1. CsCuO (cesium copper oxide) (I4/mmm), temperature: 300: Boltzmann equation in PET-MAD, on a structure that the potential relaxed and DFT didn't Tr(κ_L)/3 at 300 K (BTE, ML interatomic potential) 1.24 W/m·K, lattice contribution to the thermal conductivity at 300 K, maximum over all directions (Boltzmann transport, machine-learnt potential) 1.38 W/m·K, MLIP-BTE phonon thermal conductivity at 300 K, minimised over all directions 1.17 W/m·K, κ_L anisotropy (max/min) at 300 K from the phonon BTE with an ML potential 1.18, MLIP-BTE average κ_lat at 300 K with no isotope scattering 1.24 W/m·K, avg. phonon linewidth/frequency (300 K, BTE, ML potential) 4.39 %